Within HSE06 hybrid DFT, cubic Mg2Ge is found to have a unit-cell volume (Z = 4) of 259.5 Å³.

cubic intermetallic CsBi2 (space group Fd-3m) was studied in SevenNet-l3i5 (machine-learned potential), where its volume of the conventional unit cell (Z = 8) equals 947.3 Å³.

Within r2SCAN+D3(BJ)-ATM, cubic RhAsS (space group P213) is found to have a unit-cell volume (12 atoms) of 194.0 Å³.

rhombohedral sodium gadolinium fluoride (NaGd3F10) (space group R3m) was studied in DFT (PBE), where its unit cell volume (hexagonal axes, 42 atoms) equals 569.1 Å³.

Within r2SCAN meta-GGA, rhombohedral intermetallic Ca5Al2 (space group R-3m) is found to have a unit cell volume (hexagonal axes) of 675.4 Å³ and a number of atoms in the cell of 21.

Within DFT-LDA, monoclinic In4SSeTe4 (space group Cm) is found to have a cell volume V (20 atoms) of 538.7 Å³.

Within DFT (PBEsol), LiZnH2 (space group P4/mmm) is found to have a unit cell volume (4 atoms) of 35.78 Å³.

tetragonal intermetallic Nb10ReNi (space group I4/mmm) was studied in MACE-MPA-0 (machine-learned potential), where its cell volume equals 415.8 Å³ and its number of atoms in the cell equals 24.

Within PET-OMAD-S+D3(BJ) (machine-learned potential), trigonal Mg6Se5O (space group P31m) is found to have a unit cell volume (Z = 1) of 266.5 Å³.

Within r2SCAN meta-GGA, monoclinic intermetallic Y4Sc3Rh2 (space group C2/m) is found to have a cell volume of 462.2 Å³, a number of formula units Z of 2 and a volume per atom of 25.68 Å³.

Within DFT (PBEsol), tetragonal intermetallic Sc5Co4Ga (space group P4/mmm) is found to have a unit cell volume of 152.8 Å³ and a number of atoms in the cell of 10.

trigonal sodium thallium sulfide (NaTlS) (space group P3m1) was studied in PET-OMat-S (machine-learned potential), where its unit cell volume equals 87.06 Å³ and its number of atoms in the cell equals 3.

Within DFT (PBEsol), Hf2Fe3As2 (space group R3m) is found to have a volume of the conventional unit cell (hexagonal axes, 21 atoms) of 295.2 Å³.

Within PET-MAD-S 1.6+D3(BJ) (machine-learned potential), rhombohedral CdZn4Se2Te3 (space group R3m) is found to have a volume of the unit cell (hexagonal axes) of 806.7 Å³, a number of formula units Z of 3 and a volume per atom of 26.89 Å³.

orthorhombic intermetallic MgZnAl (space group Imma) was studied in HISS, where its cell volume V equals 212.5 Å³ and its number of formula units Z equals 4.

Within DFT (PBEsol), tetragonal ordered In0.8Al0.2Bi (space group I-4) is found to have a conventional cell volume of 732.7 Å³ and a number of atoms in the cell of 20.

Within DFT (PBEsol), Heusler TiNi2Ga (space group Fm-3m) is found to have a volume of the unit cell of 196.1 Å³ and a number of atoms in the cell of 16.

γ-TiAl (space group P4/mmm) was studied in r2SCAN meta-GGA, where its volume of the conventional unit cell equals 32.11 Å³ and its number of formula units Z equals 1.

tetragonal intermetallic V3IrRh (space group I4mm) was studied in PET-OMat-S (machine-learned potential), where its cell volume equals 138.3 Å³, its number of atoms in the cell equals 10 and its volume per atom equals 13.83 Å³.

trigonal indium gallium aluminum nitride (InGaAl2N4) (space group P3m1) was studied in PET-OMAD-S (machine-learned potential), where its unit cell volume equals 95.18 Å³ and its number of formula units Z equals 1.

Cd2Fe(PO4)2 (space group P-1) was studied in r2SCAN+U, where its unit-cell volume (13 atoms) equals 169.5 Å³.

Within HSE06 hybrid DFT, Zr2CSi (space group P63/mmc) is found to have a volume of the conventional unit cell of 127.9 Å³, a number of atoms in the cell of 8 and a volume per atom of 15.99 Å³.

Within r2SCAN+rVV10, tetragonal BaBiO2Cl (space group P-4m2) is found to have a unit-cell volume of 434.0 Å³ and a number of atoms in the cell of 20.

Within r2SCAN meta-GGA, monoclinic ordered CoGe0.5Si0.5 (space group P21) is found to have a unit cell volume of 90.01 Å³ and a number of atoms in the cell of 8.

Within optB86b-vdW, orthorhombic cerium silicide (CeSi) (space group Pnma) is found to have a unit cell volume of 184.0 Å³, a number of formula units Z of 4 and a volume per atom of 23.00 Å³.

Ta2AlC MAX phase was studied in optB88-vdW, where its unit cell volume equals 115.3 Å³ and its number of atoms in the cell equals 8.

rhombohedral praseodymium thulium oxide (Pr3TmO6) (space group R-3) was studied in r2SCAN meta-GGA, where its cell volume V (hexagonal axes, Z = 6) equals 1006 Å³ and its volume per atom equals 16.77 Å³.

Within SevenNet-0 (machine-learned potential), Au2In5 (space group C2/m) is found to have a unit cell volume (14 atoms) of 346.1 Å³.

Within r2SCAN+rVV10, rhombohedral thallium selenide (TlSe) (space group R-3m) is found to have a unit-cell volume (hexagonal axes, 12 atoms) of 373.1 Å³ and a volume per atom of 31.09 Å³.

orthorhombic yttrium cobalt phosphide (YCo2P2) (space group Fmmm) was studied in PET-OMat-S (machine-learned potential), where its unit cell volume (Z = 4) equals 276.6 Å³.

Within r2SCAN meta-GGA, orthorhombic perovskite CdTiO3 (space group Pnma) is found to have a volume of the unit cell of 219.6 Å³, a number of atoms in the cell of 20 and a volume per atom of 10.98 Å³.

α-Li2O was studied in WC, where its cell volume V equals 100.3 Å³ and its number of formula units Z equals 4.